Calculated properties

## SrAgIn [#189]
DFT (PBEsol) results
volume of the unit cell: 235.2 Å³
number of formula units Z: 3

## HfNi2Rh [#123]
r2SCAN meta-GGA results
unit cell volume: 54.00 Å³
number of formula units Z: 1

## CsBiCl6 [#225]
r2SCAN+rVV10 results
volume of the unit cell: 1630 Å³
number of atoms in the cell: 32

## SrGaAlS4 [#125]
optB88-vdW results
volume of the unit cell (14 atoms): 332.7 Å³

## NiTeBr [#160]
r2SCAN+rVV10 results
cell volume V (hexagonal axes): 205.0 Å³
number of atoms in the cell: 9

## CO2 [P6422]
DFT (PBEsol) results
volume of the unit cell: 72.87 Å³
number of formula units Z: 3

## RuNO2F6 [Cmmm]
HSE06+D3(BJ) results
volume of the conventional unit cell (Z = 2): 277.3 Å³

## Ge2N2O [#36]
DFT-LDA results
volume of the unit cell: 265.7 Å³
number of atoms in the cell: 20

## MnCo4Ni3 [#115]
PET-OMat-S (machine-learned potential) results
unit cell volume (8 atoms): 88.40 Å³

## Rh2CuAl [#225]
HISS results
unit cell volume (Z = 4): 205.0 Å³

## MoPt2-type CrNi2
r2SCAN+rVV10 results
volume of the unit cell: 62.90 Å³
number of formula units Z: 2

## 2H-tungsten diselenide
optB86b-vdW results
cell volume (6 atoms): 123.7 Å³

## Cr2InCl6 [#162]
r2SCAN meta-GGA results
unit cell volume: 240.7 Å³
number of formula units Z: 1

## FrSnSe3 [#2]
r2SCAN+rVV10 results
unit cell volume: 345.6 Å³
number of formula units Z: 2
volume per atom: 34.56 Å³

## MoNiP [#189]
DFT (PBEsol) results
conventional cell volume: 107.8 Å³
number of atoms in the cell: 9

## Y6LuScO2 [#225]
SevenNet-l3i5 (machine-learned potential) results
unit cell volume: 913.5 Å³
number of formula units Z: 4